- Ti3Mo5C3 (P4/mmm, #123): r2SCAN total spin moment 0.00 μB/formula unit
- Fe3CoNi2 (P4/mmm, #123): r2SCAN (remark: another spin order may be lower) net magnetic moment 11.50 μB/formula unit